First-principles data

At the HSE level, Mg2Hg3S5 in R-3m shows a formation energy per atom of -0.62 eV atom⁻¹.

According to r²SCAN+rVV10, CaLaTe2 in P63/mmc has a formation energy per atom of -1.84 eV atom⁻¹.

At the r²SCAN+rVV10 level, CuLaTe2 in P2_1/c shows a formation energy per atom of -1.18 eV atom⁻¹.

According to r²SCAN, Zn2Zr3 in P4/mmm has a formation energy per atom of -0.24 eV atom⁻¹.

According to GGA-PBEsol, Ni3La2 in P-3m1 has a formation energy per atom of -0.21 eV atom⁻¹.

At the GGA-PBEsol level, Ba4H4At3I in I4mm shows a formation energy per atom of -1.28 eV atom⁻¹.

According to r²SCAN, Ga5FeHf in P4/mmm has a formation energy per atom of -0.26 eV atom⁻¹.

According to r²SCAN+U+rVV10, Cr2ZnF12 in P-1 has a formation energy per atom of -2.35 eV atom⁻¹.

At the GGA-PBEsol level, CuAl7Ti8N16 in P-1 shows a formation energy per atom of -1.41 eV atom⁻¹.

At the r²SCAN+rVV10 level, TaRb3S4 in Pnma shows a formation energy per atom of -1.50 eV atom⁻¹.

According to r²SCAN, CaYNi2Si4 in Amm2 has a formation energy per atom of -0.74 eV atom⁻¹.

According to r²SCAN, GaHf3N5 in Imm2 has a formation energy per atom of -1.52 eV atom⁻¹.

According to r²SCAN, Cs2EuP2O7 in C2/c has a formation energy per atom of -2.69 eV atom⁻¹.

At the PET-OMat-S (machine-learned potential) level, HfIr3 in Pm-3m shows a formation energy per atom of -0.81 eV atom⁻¹.

According to PET-OMat-S+D3(BJ) (machine-learned potential), HgAg2GeTe4 in I-42m has a formation energy per atom of -0.03 eV atom⁻¹.

At the r²SCAN+rVV10 level, LiRb2PS4 in Fddd shows a formation energy per atom of -1.14 eV atom⁻¹.